At the DFT (PBEsol) level, SiGeO4 (No. 14) shows a directionally averaged hole effective mass (harmonic mean) of 1.262 m0.
According to DFT-LDA, MgTl2SiTeSe3 (Cm) has a directionally averaged hole effective mass (harmonic mean) of 0.407 m0.
At the r2SCAN meta-GGA level, Sr2MgCrO6 (No. 87) (remark: doubtful) shows a directionally averaged hole effective mass (harmonic mean) of 1.343 m0.
According to MS1, MgLa2SiO6 (C2/m) has a directionally averaged hole effective mass (harmonic mean) of 1.728 m0.
According to TPSS, C20H16 (No. 2) (under an applied pressure of 4.5 GPa) (remark: doubtful) has a directionally averaged hole effective mass (harmonic mean) of 2.236 m0.
According to r²SCAN+D3(BJ), TiSOCl6 (No. 2) (-2% (001) biaxial strain) has a directionally averaged hole effective mass (harmonic mean) of 2.425 m0, an energy relative to the unstrained structure of 1.490 meV atom⁻¹ and a ⟨σ_∥⟩ (tension positive) of -0.390 GPa.
According to r2SCAN meta-GGA, SrCaSe6 (No. 81) has a directionally averaged hole effective mass (harmonic mean) of 1.117 m0.
According to r2SCAN meta-GGA, zircon lutetium orthovanadate (remark: doubtful) has a directionally averaged hole effective mass (harmonic mean) of 6.462 m0.
According to BEEF-vdW, NaAg3Sr2S4 (No. 8) has a directionally averaged hole effective mass (harmonic mean) of 0.535 m0.
At the r²SCAN+D3(BJ) level, C12H16Cl4N2O6Pt (P-1) (at 4 GPa) (remark: doubtful) shows a directionally averaged hole effective mass (harmonic mean) of 4.961 m0.
At the TASK level, BeZn2S3 (Imm2) shows a directionally averaged hole effective mass (harmonic mean) of 0.517 m0.
At the r²SCAN+D4 level, indium monosulfide (No. 58) shows a directionally averaged hole effective mass (harmonic mean) of 0.457 m0 and a median ħω of optical transitions of 4.582 eV.
According to mTASK, HgZnSe2 (No. 31) (remark: doubtful) has a directionally averaged hole effective mass (harmonic mean) of 0.257 m0.
According to r2SCAN meta-GGA, Cd2Zn2Se3Te (No. 5) has a directionally averaged hole effective mass (harmonic mean) of 0.249 m0.
According to rMGGAC, SrNa2S2 (No. 139) (remark: doubtful) has a directionally averaged hole effective mass (harmonic mean) of 0.824 m0.
According to r²SCAN+D3(BJ)-ATM, Cs2CdSnTeSe3 (No. 4) has a directionally averaged hole effective mass (harmonic mean) of 0.798 m0.
According to GAM, scandium vanadate (No. 63) (remark: doubtful) has a directionally averaged hole effective mass (harmonic mean) of 5.316 m0.
At the r²SCAN+D4 level, Zn3Hg3SeTe5 (Pmm2) shows a directionally averaged hole effective mass (harmonic mean) of 0.102 m0.
According to DFT (PBEsol), Ca2Hf2ZrO8 (C2/m) (remark: doubtful) has a directionally averaged hole effective mass (harmonic mean) of 2.117 m0.
At the DFT (PBEsol) level, Sr2P2O5 (No. 71) (remark: doubtful: the gap is so narrow that the bands may be inverted) shows a directionally averaged hole effective mass (harmonic mean) of 0.595 m0.
According to r2SCAN meta-GGA, Rb4Pd2SeS3 (Cm) (remark: doubtful) has a directionally averaged hole effective mass (harmonic mean) of 1.226 m0.
At the r2SCAN meta-GGA level, magnesium gallate (No. 62) shows a directionally averaged hole effective mass (harmonic mean) of 2.654 m0.
According to DFT-LDA, C14H12Cl6Si2 (P-1) (at 0.5 GPa) (remark: doubtful) has a directionally averaged hole effective mass (harmonic mean) of 5.012 m0.
According to r2SCAN meta-GGA, CsCuZnSe2 (No. 67) (remark: doubtful) has a directionally averaged hole effective mass (harmonic mean) of 1.324 m0.